WNa₄Se₄S [No. 33]
functional: r2SCAN meta-GGA
total spin moment per formula unit: 0.00 μB

LiSn₂P₂ (lithium tin phosphide) [No. 164]
functional: r2SCAN meta-GGA
total spin moment per formula unit: 0.00 μB

intermetallic Pt₂Co [No. 139]
functional: DFT-LDA
total spin moment per formula unit: 2.53 μB

half-Heusler CoNbSb
functional: DFT (PBEsol)
total spin moment per formula unit: 0.00 μB

Nb₂Ta₄Ba₅CsO₁₈ [No. 187]
functional: r2SCAN meta-GGA
total spin moment per formula unit: 0.00 μB

MnLi₂GeO₄ [No. 31]
functional: r2SCAN+U
total spin moment per formula unit: 0.00 μB

intermetallic CoPtCu₆ [No. 187]
functional: r2SCAN+rVV10
remark: another spin order may be lower
total spin moment per formula unit: 1.79 μB

CsRbHfWO₉B₂ [No. 33]
functional: r2SCAN meta-GGA
total spin moment per formula unit: 0.00 μB

Fe2AsBr [P-6m2]
functional: DFT (PBEsol)
remark: another spin order may be lower
total spin moment per formula unit: 3.69 μB

(NH4)3CuAl4(NH3)F16 [P1]
functional: r2SCAN meta-GGA
total spin moment per formula unit: 0.00 μB

lanthanum borate [No. 160]
functional: r2SCAN meta-GGA
total spin moment per formula unit: 0.00 μB

Bi₄FeSe₄ (bismuth iron selenide) [No. 164]
functional: r2SCAN meta-GGA
total spin moment per formula unit: 0.00 μB